Computed values

We ran DFT (r2SCAN) on alpha-Ga4GeO8 and found that its mean ε∞ is 3.60, its mean static relative permittivity εs is 9.9, its mean polar optical phonon energy is 76 meV and its mean energy of the phonon modes ⟨Eph⟩ is 51 meV.
We ran DFT (r2SCAN) on 2H-MoSe2 [P63/mmc] and found that its mean ε∞ is 12.90, its mean static relative permittivity εs is 13.2, its mean polar optical phonon energy is 37 meV and its mean energy of the phonon modes ⟨Eph⟩ is 25 meV. When it is measured, the electronic permittivity is 17.1 (2H, in the basal plane, infrared reflectivity) and the static permittivity is 20 (in the basal plane).
We ran r²SCAN+rVV10 and r²SCAN on ordered Hg0.5Zn0.5Se [I-42d] and found that its mean ε∞ is 8.96.
We ran DFT (r2SCAN) on Ti2Ru3As2 [R3m] and found that its mean ε∞ is 26.38.